First-principles data

RPA+ on HSE06's orbitals gives As migration by the interstitial mechanism in BN (zinc-blende, charge -1) (remark: this method missed its lab check) a migration barrier in all three dimensions of 6.87 eV.
r²SCAN predicts that YAgAl₂ in #166 has an average imaginary part of the interband relative permittivity (800–2500 nm) of 33.
r2SCAN+U gives Na2UTaO6 in P4mm a U spin moment magnitude (with SOC) of 0.82 μB.
r2SCAN+rVV10 gives C₄H₅EuN₂O₇S in #14 a modulus of rigidity (G) of 17.4 GPa, a Young's modulus E of 45.0 GPa, a lateral contraction ratio ν of 0.30, a density ρ of 2.99 g/cm3, a bulk modulus B of 35.3 GPa and a universal anisotropy of 2.8.